Simulation summary

With PET-OMat-S (machine-learned potential), we obtain for Zn5Cd3Hg2Se2Te8 (space group Pm) a volume of the unit cell (20 atoms) of 633.5 Å³.
With GFN1-xTB (tight binding), we obtain for hexagonal W₆CdSiSe₆ (space group P-6) a volume of the unit cell of 283.8 Å³ and a number of atoms in the cell of 14.